tetragonal CuMoTi [P4/nmm] by EAM (force field) => unit cell volume (Z = 2) 91.03 Å³
trigonal CSeZnZr [P3m1] by r2SCAN+SOC => conventional cell volume (Z = 1) 78.56 Å³, volume per atom 19.64 Å³
tetragonal Sb2SiZn [I-42d] by PET-OMAD-S (machine-learned potential) => unit cell volume 433.1 Å³, number of atoms in the cell 16
HgTe [P42/mnm] by LDA => unit cell volume 284.3 Å³, number of formula units Z 4, volume per atom 35.54 Å³
orthorhombic AgGa2InLa [Imm2] by MS0 => unit cell volume (Z = 2) 219.4 Å³
hexagonal C2SiZr [P63mc] by MACE-MPA-0 (machine-learned potential) => volume of the unit cell 106.6 Å³, number of atoms in the cell 8
tetragonal Fe2NbSb2V [P-4m2] by MS-B86bl => cell volume (Z = 1) 99.43 Å³
monoclinic Cu2RuY8 [C2/m] by r2SCAN => cell volume (Z = 2) 567.4 Å³
cubic CoSe2 [Pa-3] by vdW-DF2 => unit cell volume (Z = 4) 231.5 Å³, volume per atom 19.29 Å³
monoclinic SeTe2Zr [P21/m] by rev-vdW-DF2 => cell volume V (8 atoms) 220.3 Å³
monoclinic HfO8Ti2V [P2] by MACE-MPA-0 (machine-learned potential) => unit cell volume (12 atoms) 148.3 Å³
monoclinic C3TiZr2 [C2/m] by r2SCAN => cell volume 291.1 Å³, number of formula units Z 4